Computed values

RuLiO₃ (space group R32) by r2SCAN → unit cell volume (hexagonal axes, 30 atoms) 307.5 Å³
BiZnV (space group I4/mmm) by PET-MAD-S 1.6 (machine-learned potential) → unit cell volume 230.5 Å³, number of formula units Z 4
Sb₄SiSe₇S (space group R3m) by PBEsol → unit cell volume (hexagonal axes, 39 atoms) 1084 Å³, volume per atom 27.80 Å³
In3Ga3Al2N8 (space group P3m1) by GFN1-xTB (tight binding) → unit cell volume (16 atoms) 230.0 Å³, volume per atom 14.37 Å³
ReW₃Hf₂ (space group P6₃/mmc) by r2SCAN → unit cell volume 215.2 Å³, number of atoms in the cell 12, volume per atom 17.93 Å³
Y₃NaSiS₇ (space group P6₃) by r²SCANh → unit cell volume (24 atoms) 490.1 Å³, volume per atom 20.42 Å³
SnHf₂ (space group I4/mmm) by r2SCAN → unit cell volume (Z = 2) 130.0 Å³
Cs₂S₃O₁₀ (space group C2/c) by r²SCAN+rVV10 → unit cell volume (60 atoms) 1039 Å³